Computed values

CuScO2 (space group C2/m, No. 12) by PBEsol (remark: doubtful: two programs disagree under PBEsol) → mean coefficient of linear thermal expansion at T = 300 K 2.120 ppm/°C